r2SCAN meta-GGA predicts that linzhiite (iron disilicide) (+1% axial strain in the [001] direction) has a mean ε_trans of -0.221 %.